{"compound": "BaClI", "space_group": "P4/nmm, No. 129", "method": "PBEsol", "compression modulus [GPa]": 29}